{"compound": "GdYAl₆", "space_group": "P6̄m2", "method": "r2SCAN meta-GGA", "ρλ product along the least favorable axis [×10⁻¹⁶ Ω m²]": 37.4}
{"compound": "Nb₂Ni₂Al", "space_group": "Cmmm", "method": "r2SCAN meta-GGA", "ρλ product along the least favorable axis [×10⁻¹⁶ Ω m²]": 22.6}
{"compound": "Ca₂Ir₄GaSi₃", "space_group": "P4̄m2", "method": "r2SCAN meta-GGA", "ρλ product along the least favorable axis [×10⁻¹⁶ Ω m²]": 30.7}
{"compound": "Ti₄ZnC₂Sb", "space_group": "P6̄m2", "method": "r2SCAN meta-GGA", "ρλ product along the least favorable axis [×10⁻¹⁶ Ω m²]": 54.2}
{"compound": "Co8Ga", "space_group": "I4/mmm", "method": "r2SCAN meta-GGA", "ρλ product along the least favorable axis [×10⁻¹⁶ Ω m²]": 14.3, "current spin polarization [%]": 65}
{"compound": "La4Au2In5", "space_group": "P2/m", "method": "r2SCAN meta-GGA", "ρλ product along the least favorable axis [×10⁻¹⁶ Ω m²]": 29.9}
{"compound": "Ca3Y2Sb3O14", "space_group": "C2/m", "method": "r2SCAN meta-GGA", "ρλ product along the least favorable axis [×10⁻¹⁶ Ω m²]": 464, "current spin polarization [%]": -100}
{"compound": "La₄GeAs₂Se", "space_group": "P2/m", "method": "r²SCAN+rVV10", "ρλ product along the least favorable axis [×10⁻¹⁶ Ω m²]": 133}
{"compound": "Sc₅MoRu₆", "space_group": "Immm", "method": "r2SCAN meta-GGA", "ρλ product along the least favorable axis [×10⁻¹⁶ Ω m²]": 13.5}
{"compound": "ZrTi₂Au", "space_group": "Ama2", "method": "r2SCAN meta-GGA", "ρλ product along the least favorable axis [×10⁻¹⁶ Ω m²]": 30.6}
{"compound": "Ca₂IrIn₈", "space_group": "P4/mmm", "method": "r2SCAN meta-GGA", "ρλ product along the least favorable axis [×10⁻¹⁶ Ω m²]": 24.8}
{"compound": "Ti₃NbV₈", "space_group": "R3m", "method": "r2SCAN meta-GGA", "ρλ product along the least favorable axis [×10⁻¹⁶ Ω m²]": 16.3, "current spin polarization [%]": 13}
{"compound": "Pd₂ZnAl₂", "space_group": "P4/mbm", "method": "r2SCAN meta-GGA", "ρλ product along the least favorable axis [×10⁻¹⁶ Ω m²]": 19.1}
{"compound": "Ni2RuRh", "space_group": "Cm", "method": "r2SCAN meta-GGA", "ρλ product along the least favorable axis [×10⁻¹⁶ Ω m²]": 18.9}
{"compound": "Zr₃SbN", "space_group": "Cmcm", "method": "r2SCAN meta-GGA", "ρλ product along the least favorable axis [×10⁻¹⁶ Ω m²]": 42.8}
{"compound": "Ba₁₂Pd₅Ag", "space_group": "C2/m", "method": "r²SCAN+rVV10", "ρλ product along the least favorable axis [×10⁻¹⁶ Ω m²]": 54.7}
{"compound": "RhCuGe", "space_group": "P4/nmm", "method": "r2SCAN meta-GGA", "ρλ product along the least favorable axis [×10⁻¹⁶ Ω m²]": 34.7}
{"compound": "Sr₂AgSi₃", "space_group": "Fddd", "method": "r2SCAN meta-GGA", "ρλ product along the least favorable axis [×10⁻¹⁶ Ω m²]": 178}
{"compound": "SrZn₅", "space_group": "Cmcm", "method": "r2SCAN meta-GGA", "ρλ product along the least favorable axis [×10⁻¹⁶ Ω m²]": 17.6}
{"compound": "CaNi6Si4", "space_group": "P-6m2", "method": "r2SCAN meta-GGA", "ρλ product along the least favorable axis [×10⁻¹⁶ Ω m²]": 19.9}
{"compound": "PdIrSe₄", "space_group": "P2/m", "method": "r²SCAN+rVV10", "ρλ product along the least favorable axis [×10⁻¹⁶ Ω m²]": 38.9}
{"compound": "Ca₂Pd₃Ga₄Si", "space_group": "P4̄m2", "method": "r2SCAN meta-GGA", "ρλ product along the least favorable axis [×10⁻¹⁶ Ω m²]": 41.3}
{"compound": "Sr₂Cu₄Zn₅", "space_group": "C2/m", "method": "r2SCAN meta-GGA", "ρλ product along the least favorable axis [×10⁻¹⁶ Ω m²]": 23.6}
{"compound": "MgPd₆Al", "space_group": "P4/mmm", "method": "r2SCAN meta-GGA", "ρλ product along the least favorable axis [×10⁻¹⁶ Ω m²]": 9.75}
{"compound": "YSn₃", "space_group": "Cmcm", "method": "r2SCAN meta-GGA", "ρλ product along the least favorable axis [×10⁻¹⁶ Ω m²]": 37.9}
{"compound": "ScFe₁₀Si₂", "space_group": "Immm", "method": "r2SCAN meta-GGA", "ρλ product along the least favorable axis [×10⁻¹⁶ Ω m²]": 17.4, "current spin polarization [%]": 54}
{"compound": "Mg3Au4In", "space_group": "P4/mmm", "method": "r2SCAN meta-GGA", "ρλ product along the least favorable axis [×10⁻¹⁶ Ω m²]": 11.0}
{"compound": "ErRhGe", "space_group": "Pnma", "method": "r2SCAN meta-GGA", "ρλ product along the least favorable axis [×10⁻¹⁶ Ω m²]": 29.1}
{"compound": "BaPd₃In", "space_group": "Imma", "method": "r2SCAN meta-GGA", "ρλ product along the least favorable axis [×10⁻¹⁶ Ω m²]": 34.8}
{"compound": "Mg4Pd5Cu", "space_group": "P4/mmm", "method": "r2SCAN meta-GGA", "ρλ product along the least favorable axis [×10⁻¹⁶ Ω m²]": 24.0}
{"compound": "Ga3Sn", "space_group": "I4/mmm", "method": "r2SCAN meta-GGA", "ρλ product along the least favorable axis [×10⁻¹⁶ Ω m²]": 6.59}
{"compound": "La2MgCo2", "space_group": "P4/mbm", "method": "r2SCAN meta-GGA", "ρλ product along the least favorable axis [×10⁻¹⁶ Ω m²]": 35.9}